formula; symmetry; case; functional; remark; result
CdPuCl6; C2/m; -; r2SCAN+rVV10; -; net magnetic moment 0.50 μB per atom
Y₂ZnRuO₆; P2₁2₁2₁; -; r²SCAN; -; "density 5.88 g/cm³; cohesive energy 5.91 eV/atom"
ordered Ba₀.₅Sr₀.₅Al₂; F4̄3m; -; r²SCAN; -; formation energy -0.25 eV per atom
K4Mg3Cl10; I4/mmm; -; r2SCAN+rVV10; -; volume 25.1 Å³ per atom
La₂O₂Te; I4/mmm; neutral vacant O site (Vac_O), O-rich; r²SCAN; -; formation energy 6.80 eV
Ca2PdGe; P21/m; -; r²SCAN; -; "mean Bader charge (Ca) 1.36 e; mean Bader charge (Pd) -1.34 e; mean Bader charge (Ge) -1.38 e"
MnSi₂; I4/mmm; -; r²SCAN; metallic, and in good metals electrons carry most of the heat; "bulk over shear modulus 1.25; longitudinal sound speed 8.27 km/s; transverse sound speed 5.14 km/s; mean sound speed 5.67 km/s; Debye temperature 745 K; minimum lattice thermal conductivity 2.0 W/(m K)"
Zn₃BeS₄; I4̄2m; diffusion of interstitial Zn, ion charge: 2, path: the easiest that leads in all three directions; r2SCAN on a learned potential's paths; -; migration barrier in all three directions 0.68 eV
ScAl(BO₃)₂ (101̄4) surface; R3̄; terminated by O over O and B, from the bulk band edges; r²SCAN; -; surface ionization energy 7.88 eV
antipolar orthorhombic ZrO₂ (010) surface; -; t_film = 10.0 Å; HISS; -; surface ionization energy 8.79 eV
Zr₄GaC₂S; P6̄m2; -; r²SCAN; doubtful; resistivity from phonons at 300 K (in the basal plane) 20.88 μΩ cm
Ca₁₁Si₄O₁₈S; I4/mmm; mobile electrons; HSE06 with spin–orbit coupling; -; "Seebeck coefficient at 600 K (doping 1e+18 per cm³) -481 μV/K; Seebeck coefficient at 600 K (doping 1e+19 per cm³) -286 μV/K; Seebeck coefficient at 600 K (doping 1e+20 per cm³) -116 μV/K"
Ba₃Lu₄O₉; R3̄; -; GGA-PBEsol; -; mean electron effective mass 0.41 electron masses
HfTa₂Pd₉; I4/mmm; -; r²SCAN; -; "field gradient Vzz (Hf) -9.90 ×10²¹ V/m²; field gradient's asymmetry (Hf) 0.00; quadrupole coupling size (Hf) 807 MHz; highest NQR line (Hf) 173 MHz; field gradient Vzz (Ta) -9.20 ×10²¹ V/m²; field gradient's asymmetry (Ta) 0.00"
ordered Sr₀.₅Ca₀.₅IrN; P4̄m2; -; r²SCAN; -; "permittivity at 633 nm (ε1) -2.9; permittivity at 633 nm (ε2) 4.5"
MgV₄O₁₀; P1̄; -; r2SCAN+U; -; "elastic constant (C45) 3.7 GPa; elastic constant (C46) 6.0 GPa; elastic constant (C56) 7.2 GPa"
ZrSnPt₃Se₁₀; P3m1; -; GFN1-xTB (tight binding); doubtful: it relaxed to a cell whose proportions differ from the given one's by over 8%; density of states within about 0.4 eV of the Fermi level 0.532 states/eV per atom
Rb₂NiAuBr₆; I4/mmm; -; r2SCAN+U+rVV10; -; "electron density of states mass 4.7 m_e; effective density of conduction states at 300 K 2.6e+20 per cm³; distance to the next conduction band of its spin 0.56 eV; hole mass 0.46 m_e; hole density of states mass 1.6 m_e; effective density of valence states at 300 K 5e+19 per cm³"
PdAu₂In; I4̄m2; -; HSE; -; lowest optical phonon at the zone centre (negative if imaginary) 81.47 cm⁻¹
antiperovskite Co₃ZnN; -; -; r²SCAN; -; "elastic constant (C11) 414 GPa; elastic constant (C12) 120 GPa; elastic constant (C44) 90.1 GPa"
Hf2Ni2Si3; Cmcm; -; r²SCAN; -; formation energy -0.76 eV per atom
Y₂Ag₅; Ibam; -; r²SCAN; -; "nearest neighbours (Ag–Ag) 2.82 Å; nearest neighbours (Y–Ag) 3.07 Å"
TaTi₄C₅; I4/m; -; HSE; -; calculated band gap 0.00 eV
Cd2SiS4; I-4; temperature: 300; r2SCAN+rVV10; -; lattice thermal conductivity along c at 300 K by the Boltzmann equation in r2SCAN 3.73 W/(m K)
ordered CuGa₀.₅Al₀.₅O₂; P3̄m1; -; r²SCAN; -; formation energy -1.89 eV per atom
Zr₄Pd₂N; Fd3̄m; -; r²SCAN; without LO-TO splitting; highest zone-center phonon frequency 466 cm⁻¹
MgCoP; P4/nmm; -; r²SCAN; -; bulk modulus 116 GPa
C₁₃H₈CuN₇S; P2₁/m; -; r2SCAN+rVV10; -; "electrons per atom (filled shells, H 1s) 0.6; band centre from the valence band top (filled shells, H 1s) -7.00 eV; electrons per atom (filled shells, S 3p) 4.4; band centre from the valence band top (filled shells, S 3p) -3.44 eV"
ZnV4O9; P4/n; -; r2SCAN+U; -; "shear modulus 42 GPa; Young's modulus 113 GPa"
LaGaGe; Cc; -; r²SCAN; -; "interband ε2 (3 eV) 16; interband ε2 (5 eV) 11"
NbO₂I; Ama2; -; r2SCAN+rVV10; -; formation energy -2.23 eV per atom
Ru₄Rh₅; I4/mmm; -; r²SCAN; -; resistivity times mean free path along worst axis 7.28 ×10⁻¹⁶ Ω m²